First-principles data

* Cs7Au5O2 (Immm, orthorhombic): r2SCAN + SOC (remark: The undoped crystal's own electrons and holes change the coefficient by 10 μV/K or more up to 10¹⁹ per cm³ at 900 K, and the second set's often at heavier doping and lower temperature too. Those values, of which some even have their sign reversed, hang on the gap, and on giving electrons and holes the same relaxation time. r2SCAN usually makes a gap too narrow. HSE06 gives these bands a gap of 1.71 eV) σa/τ (undoped, 600 K) 0.0010 ×10¹⁸ per Ω m s, σa/τ (undoped, 900 K) 0.037 ×10¹⁸ per Ω m s, undoped electrical conductivity over relaxation time along the b axis at 600 K 0.00099 ×10¹⁸ per Ω m s, undoped electrical conductivity over relaxation time along the b axis at 900 K 0.037 ×10¹⁸ per Ω m s, undoped electrical conductivity over relaxation time along the c axis at 600 K 0.00049 ×10¹⁸ per Ω m s, undoped electrical conductivity over relaxation time along the c axis at 900 K 0.016 ×10¹⁸ per Ω m s
* CuPtAsS2 (Cmc21): r2SCAN + SOC (remark: The undoped crystal's own electrons and holes change the coefficient by 10 μV/K or more up to 10²⁰ per cm³ at 300 K, up to 10²⁰ at 600 K and up to 10²¹ at 900 K, and the second set's often at heavier doping and lower temperature too. Those values, of which some even have their sign reversed, hang on the overlap, and on giving electrons and holes the same relaxation time. r2SCAN can close a real gap. HSE06 gives these bands a gap of 0.43 eV) electrical conductivity per relaxation time σ/τ of the undoped material at 300 K 5.3 ×10¹⁸ per Ω m s, electrical conductivity per relaxation time σ/τ of the undoped material at 600 K 7.9 ×10¹⁸ per Ω m s, electrical conductivity per relaxation time σ/τ of the undoped material at 900 K 12 ×10¹⁸ per Ω m s
* Ba3Sb2P (P-62m, hexagonal): HSE06 + SOC σa/τ (undoped, 300 K) 3.2e-06 ×10¹⁸ per Ω m s, σa/τ (undoped, 600 K) 0.0034 ×10¹⁸ per Ω m s, σa/τ (undoped, 900 K) 0.042 ×10¹⁸ per Ω m s, undoped electrical conductivity over relaxation time along the c axis at 300 K 3.1e-05 ×10¹⁸ per Ω m s, undoped electrical conductivity over relaxation time along the c axis at 600 K 0.041 ×10¹⁸ per Ω m s, undoped electrical conductivity over relaxation time along the c axis at 900 K 0.60 ×10¹⁸ per Ω m s
* CdI2-type HfTe2: r2SCAN + SOC (remark: The undoped crystal's own electrons and holes change the coefficient by 10 μV/K or more up to 10²⁰ per cm³ at 300 K, up to 10²⁰ at 600 K and up to 10²¹ at 900 K, and the second set's often at heavier doping and lower temperature too. Those values, of which some even have their sign reversed, hang on the overlap, and on giving electrons and holes the same relaxation time. r2SCAN can close a real gap. HSE06 gives these bands no gap) electrical conductivity per relaxation time σ/τ of the undoped material at 300 K 54 ×10¹⁸ per Ω m s, electrical conductivity per relaxation time σ/τ of the undoped material at 600 K 58 ×10¹⁸ per Ω m s, electrical conductivity per relaxation time σ/τ of the undoped material at 900 K 63 ×10¹⁸ per Ω m s
* Ba2TiSe2S2 (I4/mmm, tetragonal): HSE06 + SOC σa/τ (undoped, 300 K) 0.0028 ×10¹⁸ per Ω m s, σa/τ (undoped, 600 K) 0.24 ×10¹⁸ per Ω m s, σa/τ (undoped, 900 K) 1.4 ×10¹⁸ per Ω m s, undoped electrical conductivity over relaxation time along the c axis at 300 K 0.0018 ×10¹⁸ per Ω m s, undoped electrical conductivity over relaxation time along the c axis at 600 K 0.12 ×10¹⁸ per Ω m s, undoped electrical conductivity over relaxation time along the c axis at 900 K 0.50 ×10¹⁸ per Ω m s
* Be2Ge2AsP3 (C2, monoclinic): r2SCAN + SOC (remark: The undoped crystal's own electrons and holes change the coefficient by 10 μV/K or more up to 10¹⁸ per cm³ at 900 K, and the second set's often at heavier doping and lower temperature too. Those values hang on the gap, and on giving electrons and holes the same relaxation time. r2SCAN usually makes a gap too narrow. HSE06 gives these bands a gap of 1.44 eV) electrical conductivity per relaxation time σ/τ of the undoped material at 600 K 0.00031 ×10¹⁸ per Ω m s, electrical conductivity per relaxation time σ/τ of the undoped material at 900 K 0.016 ×10¹⁸ per Ω m s
* Ag3SiP7 (P21/m): r2SCAN + SOC (remark: The undoped crystal's own electrons and holes change the coefficient by 10 μV/K or more up to 10¹⁸ per cm³ at 600 K and up to 10¹⁹ at 900 K, and the second set's often at heavier doping and lower temperature too. Those values hang on the gap, and on giving electrons and holes the same relaxation time. r2SCAN usually makes a gap too narrow. HSE06 gives these bands a gap of 0.96 eV) undoped electrical conductivity over relaxation time along the best-conducting direction at 300 K 3.3e-05 ×10¹⁸ per Ω m s, undoped electrical conductivity over relaxation time along the best-conducting direction at 600 K 0.029 ×10¹⁸ per Ω m s, undoped electrical conductivity over relaxation time along the best-conducting direction at 900 K 0.35 ×10¹⁸ per Ω m s, intrinsic conductivity per relaxation time σ/τ at 300 K along the second most conductive axis 2.9e-05 ×10¹⁸ per Ω m s, intrinsic conductivity per relaxation time σ/τ at 600 K along the second most conductive axis 0.024 ×10¹⁸ per Ω m s, intrinsic conductivity per relaxation time σ/τ at 900 K along the second most conductive axis 0.27 ×10¹⁸ per Ω m s
* SrCa3Si2 (Pmc2_1, orthorhombic): r2SCAN + SOC (remark: The undoped crystal's own electrons and holes change the coefficient by 10 μV/K or more up to 10¹⁸ per cm³ at 600 K and up to 10¹⁹ at 900 K, and the second set's often at heavier doping and lower temperature too. Those values, of which some even have their sign reversed, hang on the gap, and on giving electrons and holes the same relaxation time. r2SCAN usually makes a gap too narrow. HSE06 gives these bands a gap of 0.81 eV) electrical conductivity per relaxation time σ/τ of the undoped material at 600 K 0.011 ×10¹⁸ per Ω m s, electrical conductivity per relaxation time σ/τ of the undoped material at 900 K 0.17 ×10¹⁸ per Ω m s
* In2Te2S (Imm2): HSE06 + SOC electrical conductivity per relaxation time σ/τ of the undoped material at 900 K 0.00015 ×10¹⁸ per Ω m s
* La2N2Se (C2/c, monoclinic): HSE06 + SOC electrical conductivity per relaxation time σ/τ of the undoped material at 900 K 0.0052 ×10¹⁸ per Ω m s
* YbGa2 (P6_3/mmc, hexagonal): r2SCAN + SOC (remark: The undoped crystal's own electrons and holes change the coefficient by 10 μV/K or more up to 10²¹ per cm³ at 300 K, up to 10²¹ at 600 K and up to 10²¹ at 900 K, and the second set's often at heavier doping and lower temperature too. Those values, of which some even have their sign reversed, hang on the overlap, and on giving electrons and holes the same relaxation time. r2SCAN can close a real gap) electrical conductivity per relaxation time σ/τ of the undoped material at 300 K 79 ×10¹⁸ per Ω m s, electrical conductivity per relaxation time σ/τ of the undoped material at 600 K 130 ×10¹⁸ per Ω m s, electrical conductivity per relaxation time σ/τ of the undoped material at 900 K 170 ×10¹⁸ per Ω m s
* tetragonal CsAuBr3 perovskite (I4/mmm): HSE06 + SOC σa/τ (undoped, 600 K) 0.025 ×10¹⁸ per Ω m s, σa/τ (undoped, 900 K) 0.42 ×10¹⁸ per Ω m s, undoped electrical conductivity over relaxation time along the c axis at 600 K 0.0017 ×10¹⁸ per Ω m s, undoped electrical conductivity over relaxation time along the c axis at 900 K 0.027 ×10¹⁸ per Ω m s
* BiCuS (P1, triclinic): r2SCAN + SOC (remark: The undoped crystal's own electrons and holes change the coefficient by 10 μV/K or more up to 10²¹ per cm³ at 300 K, up to 10²¹ at 600 K and up to 10²¹ at 900 K, and the second set's often at heavier doping and lower temperature too. Those values, of which some even have their sign reversed, hang on the overlap, and on giving electrons and holes the same relaxation time. r2SCAN can close a real gap. HSE06 gives these bands no gap) smallest eigenvalue of the σ/τ tensor at zero doping and 300 K 25 ×10¹⁸ per Ω m s, smallest eigenvalue of the σ/τ tensor at zero doping and 600 K 27 ×10¹⁸ per Ω m s, smallest eigenvalue of the σ/τ tensor at zero doping and 900 K 27 ×10¹⁸ per Ω m s
* Sc2S3 (C2/c, monoclinic): HSE06 + SOC electrical conductivity per relaxation time σ/τ of the undoped material at 900 K 3.8e-05 ×10¹⁸ per Ω m s
* Mg4HgS5 (R3m, rhombohedral): r2SCAN + SOC σa/τ (undoped, 900 K) 0.00021 ×10¹⁸ per Ω m s, undoped electrical conductivity over relaxation time along the c axis at 900 K 2.5e-05 ×10¹⁸ per Ω m s
* Ag2InGaS4 (I-4, tetragonal): r2SCAN + SOC (remark: The undoped crystal's own electrons and holes change the coefficient by 10 μV/K or more up to 10¹⁸ per cm³ at 900 K, and the second set's often at heavier doping and lower temperature too. Those values hang on the gap, and on giving electrons and holes the same relaxation time. r2SCAN usually makes a gap too narrow. HSE06 gives these bands a gap of 1.83 eV) σa/τ (undoped, 600 K) 7e-05 ×10¹⁸ per Ω m s, σa/τ (undoped, 900 K) 0.0061 ×10¹⁸ per Ω m s, undoped electrical conductivity over relaxation time along the c axis at 600 K 7.6e-05 ×10¹⁸ per Ω m s, undoped electrical conductivity over relaxation time along the c axis at 900 K 0.0065 ×10¹⁸ per Ω m s
* FeAsP (P2_1/c, monoclinic): r2SCAN + SOC (remark: The undoped crystal's own electrons and holes change the coefficient by 10 μV/K or more up to 10¹⁹ per cm³ at 600 K and up to 10²⁰ at 900 K, and the second set's often at heavier doping and lower temperature too. Those values, of which some even have their sign reversed, hang on the gap, and on giving electrons and holes the same relaxation time. r2SCAN usually makes a gap too narrow) smallest eigenvalue of the σ/τ tensor at zero doping and 300 K 7.2e-05 ×10¹⁸ per Ω m s, smallest eigenvalue of the σ/τ tensor at zero doping and 600 K 0.053 ×10¹⁸ per Ω m s, smallest eigenvalue of the σ/τ tensor at zero doping and 900 K 0.59 ×10¹⁸ per Ω m s
* BaSrTi2N4 (P4mm, tetragonal): HSE06 + SOC σa/τ (undoped, 900 K) 0.00028 ×10¹⁸ per Ω m s
* Sr2CaIn2As4 (C2/m): r2SCAN + SOC (remark: The undoped crystal's own electrons and holes change the coefficient by 10 μV/K or more up to 10¹⁸ per cm³ at 600 K and up to 10¹⁹ at 900 K, and the second set's often at heavier doping and lower temperature too. Those values, of which some even have their sign reversed, hang on the gap, and on giving electrons and holes the same relaxation time. r2SCAN usually makes a gap too narrow. HSE06 gives these bands a gap of 0.73 eV) electrical conductivity per relaxation time σ/τ of the undoped material at 300 K 0.00029 ×10¹⁸ per Ω m s, electrical conductivity per relaxation time σ/τ of the undoped material at 600 K 0.070 ×10¹⁸ per Ω m s, electrical conductivity per relaxation time σ/τ of the undoped material at 900 K 0.57 ×10¹⁸ per Ω m s
* NbRhGe (F-43m, cubic): r2SCAN + SOC (remark: The undoped crystal's own electrons and holes change the coefficient by 10 μV/K or more up to 10¹⁹ per cm³ at 900 K, and the second set's often at heavier doping and lower temperature too. Those values hang on the gap, and on giving electrons and holes the same relaxation time. HSE06 gives these bands a gap of 1.33 eV) electrical conductivity per relaxation time σ/τ of the undoped material at 600 K 0.0025 ×10¹⁸ per Ω m s, electrical conductivity per relaxation time σ/τ of the undoped material at 900 K 0.089 ×10¹⁸ per Ω m s
* LaZnPO (P4/nmm): r2SCAN + SOC (remark: The undoped crystal's own electrons and holes change the coefficient by 10 μV/K or more up to 10¹⁸ per cm³ at 900 K, and the second set's often at heavier doping and lower temperature too. Those values hang on the gap, and on giving electrons and holes the same relaxation time. r2SCAN usually makes a gap too narrow. HSE06 gives these bands a gap of 1.40 eV) electrical conductivity per relaxation time σ/τ of the undoped material at 600 K 0.0011 ×10¹⁸ per Ω m s, electrical conductivity per relaxation time σ/τ of the undoped material at 900 K 0.035 ×10¹⁸ per Ω m s
* As2Se3 (C2/m, monoclinic): r2SCAN + SOC (remark: The undoped crystal's own electrons and holes change the coefficient by 10 μV/K or more up to 10¹⁸ per cm³ at 600 K and up to 10¹⁹ at 900 K, and the second set's often at heavier doping and lower temperature too. Those values, of which some even have their sign reversed, hang on the gap, and on giving electrons and holes the same relaxation time. r2SCAN usually makes a gap too narrow. HSE06 gives these bands a gap of 1.03 eV) undoped electrical conductivity over relaxation time along the best-conducting direction at 600 K 0.024 ×10¹⁸ per Ω m s, undoped electrical conductivity over relaxation time along the best-conducting direction at 900 K 0.45 ×10¹⁸ per Ω m s, intrinsic conductivity per relaxation time σ/τ at 600 K along the second most conductive axis 0.012 ×10¹⁸ per Ω m s, intrinsic conductivity per relaxation time σ/τ at 900 K along the second most conductive axis 0.19 ×10¹⁸ per Ω m s, smallest eigenvalue of the σ/τ tensor at zero doping and 900 K 0.056 ×10¹⁸ per Ω m s
* Bi2Cu2O2TeSe (P4mm): HSE06 + SOC σa/τ (undoped, 600 K) 1.3 ×10¹⁸ per Ω m s, σa/τ (undoped, 900 K) 4.7 ×10¹⁸ per Ω m s, undoped electrical conductivity over relaxation time along the c axis at 900 K 0.40 ×10¹⁸ per Ω m s
* pirquitasite (Ag2ZnSnS4) (I-4, tetragonal): r2SCAN + SOC (remark: The undoped crystal's own electrons and holes change the coefficient by 10 μV/K or more up to 10¹⁸ per cm³ at 900 K, and the second set's often at heavier doping and lower temperature too. Those values hang on the gap, and on giving electrons and holes the same relaxation time. r2SCAN usually makes a gap too narrow. HSE06 gives these bands a gap of 1.63 eV) electrical conductivity per relaxation time σ/τ of the undoped material at 600 K 0.00042 ×10¹⁸ per Ω m s, electrical conductivity per relaxation time σ/τ of the undoped material at 900 K 0.018 ×10¹⁸ per Ω m s
* La3NS3 (Pnma, orthorhombic): r2SCAN + SOC σa/τ (undoped, 900 K) 0.00033 ×10¹⁸ per Ω m s, undoped electrical conductivity over relaxation time along the b axis at 900 K 0.00049 ×10¹⁸ per Ω m s, undoped electrical conductivity over relaxation time along the c axis at 900 K 0.00032 ×10¹⁸ per Ω m s
* BaAuSeF (Cmme, orthorhombic): r2SCAN + SOC electrical conductivity per relaxation time σ/τ of the undoped material at 900 K 8.1e-05 ×10¹⁸ per Ω m s
* Ca3As2P (P-62m, hexagonal): r2SCAN + SOC (remark: The undoped crystal's own electrons and holes change the coefficient by 10 μV/K or more up to 10¹⁹ per cm³ at 300 K, up to 10²⁰ at 600 K and up to 10²⁰ at 900 K, and the second set's often at heavier doping and lower temperature too. Those values, of which some even have their sign reversed, hang on the gap, and on giving electrons and holes the same relaxation time. r2SCAN usually makes a gap too narrow. HSE06 gives these bands a gap of 0.37 eV) σa/τ (undoped, 300 K) 0.12 ×10¹⁸ per Ω m s, σa/τ (undoped, 600 K) 0.74 ×10¹⁸ per Ω m s, σa/τ (undoped, 900 K) 1.8 ×10¹⁸ per Ω m s, undoped electrical conductivity over relaxation time along the c axis at 300 K 1.1 ×10¹⁸ per Ω m s, undoped electrical conductivity over relaxation time along the c axis at 600 K 7.3 ×10¹⁸ per Ω m s, undoped electrical conductivity over relaxation time along the c axis at 900 K 18 ×10¹⁸ per Ω m s
* CeTi2O6 (C2/c): r2SCAN + SOC electrical conductivity per relaxation time σ/τ of the undoped material at 900 K 0.00041 ×10¹⁸ per Ω m s
* MgCd3Te4 (P-43m, cubic): r2SCAN + SOC electrical conductivity per relaxation time σ/τ of the undoped material at 900 K 0.00075 ×10¹⁸ per Ω m s
* Bi2Sb2S3 (R-3m, rhombohedral): r2SCAN + SOC (remark: The undoped crystal's own electrons and holes change the coefficient by 10 μV/K or more up to 10¹⁸ per cm³ at 300 K, up to 10²⁰ at 600 K and up to 10²⁰ at 900 K, and the second set's often at heavier doping and lower temperature too. Those values, of which some even have their sign reversed, hang on the gap, and on giving electrons and holes the same relaxation time. r2SCAN usually makes a gap too narrow. HSE06 gives these bands a gap of 0.20 eV) electrical conductivity per relaxation time σ/τ of the undoped material at 300 K 0.18 ×10¹⁸ per Ω m s, electrical conductivity per relaxation time σ/τ of the undoped material at 600 K 2.2 ×10¹⁸ per Ω m s, electrical conductivity per relaxation time σ/τ of the undoped material at 900 K 6.4 ×10¹⁸ per Ω m s
* Ag2Cu2TiS4 (I-42m): r2SCAN + SOC electrical conductivity per relaxation time σ/τ of the undoped material at 900 K 0.00031 ×10¹⁸ per Ω m s
* GeSb2Te4 (R3m, rhombohedral): r2SCAN + SOC (remark: The undoped crystal's own electrons and holes change the coefficient by 10 μV/K or more up to 10¹⁹ per cm³ at 300 K, up to 10²⁰ at 600 K and up to 10²⁰ at 900 K, and the second set's often at heavier doping and lower temperature too. Those values hang on the overlap, and on giving electrons and holes the same relaxation time. r2SCAN can close a real gap. HSE06 gives these bands no gap) σa/τ (undoped, 300 K) 5.7 ×10¹⁸ per Ω m s, σa/τ (undoped, 600 K) 7.5 ×10¹⁸ per Ω m s, σa/τ (undoped, 900 K) 10 ×10¹⁸ per Ω m s, undoped electrical conductivity over relaxation time along the c axis at 300 K 2.7 ×10¹⁸ per Ω m s, undoped electrical conductivity over relaxation time along the c axis at 600 K 3.0 ×10¹⁸ per Ω m s, undoped electrical conductivity over relaxation time along the c axis at 900 K 4.0 ×10¹⁸ per Ω m s